Pb3CdSe4 in P4/mmm, no. 123 by GFN1-xTB (tight binding) => conventional cell volume 206.7 Å³, number of atoms in the cell 8
HfVW2O10 in Cm, no. 8 by r2SCAN => conventional cell volume (Z = 2) 373.3 Å³
Mn6WFe in Amm2, no. 38 by PBEsol (remark: doubtful) => conventional cell volume 181.6 Å³, number of formula units Z 2
AgNi in P4/mmm, no. 123 by PBEsol => conventional cell volume (Z = 1) 26.90 Å³
GdMgAg in P-62m by r2SCAN => conventional cell volume (Z = 3) 215.4 Å³
TaTiN in P-3m1, no. 164 by r2SCAN => conventional cell volume 76.86 Å³, number of formula units Z 2
ThGeN3 in P21/c, no. 14 by r2SCAN => conventional cell volume 259.0 Å³, number of atoms in the cell 20
NaV2O4 in Pmm2, no. 25 by r²SCAN+U => conventional cell volume 165.9 Å³, number of atoms in the cell 14
Ca3FeO5 in P63/mmc by r2SCAN => conventional cell volume 230.9 Å³, number of atoms in the cell 18, volume per atom 12.83 Å³
TaVO4 in I41md, no. 109 by r²SCAN+rVV10 => conventional cell volume (24 atoms) 263.0 Å³
WNi6Al in P4/mmm, no. 123 by r2SCAN => conventional cell volume (Z = 1) 90.32 Å³, volume per atom 11.29 Å³
zirconium titanate in P4/nbm, no. 125 by MACE-MPA-0+D3(BJ) (machine-learned potential) => conventional cell volume 128.8 Å³, number of atoms in the cell 12, volume per atom 10.74 Å³
Cs2TlF6 in Fm-3m, no. 225 by r2SCAN => conventional cell volume 770.8 Å³, number of formula units Z 4
ZnMnGeO4 in Pnma by r²SCANh => conventional cell volume (Z = 4) 324.8 Å³, volume per atom 11.60 Å³
Hf6TcFe5 in Immm, no. 71 by r2SCAN => conventional cell volume 374.2 Å³, number of formula units Z 2
Rb3Ag in P-3, no. 147 by r2SCAN => conventional cell volume 1723 Å³, number of formula units Z 6, volume per atom 71.80 Å³